First-principles data

Q: What does r2SCAN+rVV10 with HSE06 band edges give for the point defect H<sub>i</sub> in CsCdBr<sub>3</sub> in P6<sub>3</sub>/mmc, #194 (in the growth that favours it most)?
A: The formation energy with Fermi level in mid gap is 1.88 eV.

Q: What does PBEsol give for Ca<sub>3</sub>Mg<sub>2</sub>Cu<sub>2</sub>As<sub>4</sub> in P-3m1, #164?
A: The computed smallest direct gap is 0.659 eV.

Task: estimate the WC result for ZnO (+6.75% shear strain between [0001] and [1-100]).
Answer: computed band gap 0.70 eV
Experiment gives unstrained ZnO (hexagonal, P63mc) a band gap of 3.3 eV.

Task: estimate the r2SCAN+rVV10 result for Cs<sub>6</sub>H<sub>4</sub>S in Cmcm, #63.
Answer: electron density of states mass 1.4 m_e, effective density of conduction states at 300 K 4e+19 per cm³, distance to the next conduction band 0.00 eV, hole mass 9.3 m_e, hole density of states mass 8.2 m_e and effective density of valence states at 300 K 5.9e+20 per cm³

Q: What does r²SCAN give for SrYCuS3 in Pnma?
A: The rms displacement along one axis at 0 K (Sr) is 0.045 Å, the rms displacement along one axis at 0 K (Y) is 0.039 Å, the rms displacement along one axis at 0 K (Cu) is 0.051 Å and the rms displacement along one axis at 0 K (S) is 0.050 Å.

Task: estimate the r²SCAN result for MnPd<sub>7</sub> in Cmmm, #65.
Answer: bulk modulus 173 GPa

Task: estimate the r²SCAN result for Ti<sub>3</sub>TaC in C2/m, #12.
Answer: elastic constant (C46) 4.7 GPa

Task: estimate the r²SCAN result for Ba<sub>3</sub>AgF<sub>7</sub> in Cmcm, #63.
Answer: electron effective mass 0.64 m_e